First-principles data

[r2SCAN] Pb3Zn deposited on a-HfO2 (remark: a learned potential made the glass): work function of the parted electrode = 3.827 eV, unrelaxed work of separation = 0.269 J/m²
[r2SCAN] Al3Ta deposited on a-ZrO2 (remark: a learned potential made the glass): work function of the parted electrode = 4.19 eV, unrelaxed work of separation = 2.06 J/m²
[r2SCAN] Fe deposited on a-HfO2 (remark: a learned potential made the glass): work function of the parted electrode = 4.03 eV, unrelaxed work of separation = 2.40 J/m²
[r2SCAN] BiSi deposited on a-ZrO2 (remark: a learned potential made the glass): work function of the parted electrode = 4.164 eV, unrelaxed work of separation = 0.451 J/m²
[r2SCAN] crystalline MoTiC2 deposited on a-HfSiO4 (remark: a learned potential made the glass): work function of the parted electrode = 3.931 eV, unrelaxed work of separation = 0.872 J/m²
[r2SCAN] crystalline AuNb deposited on a-HfO2, with 2 interfacial O atoms per nm² (remark: a learned potential made the glass): work function of the parted electrode = 4.631 eV, unrelaxed work of separation = 2.395 J/m²
[r2SCAN] crystalline Mo3Au on amorphous HfSiO4 with 2 O/nm² between them (remark: a learned potential made the glass): work function of the parted electrode = 4.861 eV, unrelaxed work of separation = 1.353 J/m²
[r2SCAN] crystalline Hf3TaN4 on amorphous ZrO2 with 2 O/nm² between them (remark: a learned potential made the glass): work function of the parted electrode = 4.739 eV, unrelaxed work of separation = 4.959 J/m²
[r2SCAN] crystalline OsTi deposited on a-Al2O3 (remark: a learned potential made the glass): work function of the parted electrode = 3.973 eV, unrelaxed work of separation = 3.422 J/m²
[r2SCAN] crystalline W3ZrN4 deposited on a-ZrO2, with 7 interfacial O atoms per nm² (remark: a learned potential made the glass): work function of the parted electrode = 5.470 eV